DFT results

| formula | space group | functional | result |
|---|---|---|---|
| Be2Si2PBi3 | C2 | r2SCAN+D4 | unit cell volume 384.7 Å³; number of formula units Z 2 |
| Sc4NiO8 | Cmmm | r2SCAN+U+rVV10 | unit cell volume (Z = 2) 258.4 Å³; volume per atom 9.940 Å³ |